Calculated properties

Calculations on the point defect H_{i} in tetragonal CaCuSF (P4/nmm) with r2SCAN with HSE06 band edges yield a ZPL position for hole capture by a center of charge -1 of 1.57 eV, a relaxation energy for hole capture in charge state -1 of 0.46 eV, a ⟨ħω⟩ (h⁺ capture, initial q = -1) of 86 meV, a lower bound on the electron–phonon coupling strength (Huang–Rhys S) for hole capture at defect charge -1 of 5.3, a classical barrier height Eb for nonradiative h⁺ capture at q = -1 of 0.67 eV and a peak emission energy Eem for hole capture at charge -1 (if radiative) of 1.11 eV.

Calculations on the point defect N_{Se} in tetragonal CaGa2Se4 (I422) with r2SCAN+rVV10 with HSE06 band edges yield a ZPL position for electron capture by a center of charge 0 of 1.97 eV, a Franck-Condon shift dFC for capture of an electron by a center of charge 0 of 0.57 eV, an average phonon energy for electron capture in charge state 0 of 19 meV, a S (Huang–Rhys, lower bound) for e⁻ capture at q = 0 of 30.9, a configuration-coordinate crossing-point barrier for electron capture by the 0 charge state of 0.85 eV and an emission maximum assuming radiative electron capture by a center of charge 0 of 1.40 eV.

Calculations on the point defect S_{W} in hexagonal WSeS (P-6m2) (1d (1/3, 2/3, z) with z = 0.5) with r2SCAN+rVV10 with HSE06 band edges yield a ZPL position for hole capture by a center of charge -1 of 0.99 eV, a relaxation energy for hole capture in charge state -1 of 0.03 eV, a peak emission energy Eem for hole capture at charge -1 (if radiative) of 0.96 eV and a free-to-bound emission linewidth at 300 K (hole capture in charge state -1) of 0.09 eV.

With r2SCAN with HSE06 band edges, we obtain for the point defect Mo_{As} in keutschite (AgCu2AsS4) a ZPL position for hole capture by a center of charge 0 of 0.72 eV, a relaxation energy for hole capture in charge state 0 of 0.07 eV, a peak emission energy Eem for hole capture at charge 0 (if radiative) of 0.65 eV and a free-to-bound emission linewidth at 300 K (hole capture in charge state 0) of 0.15 eV.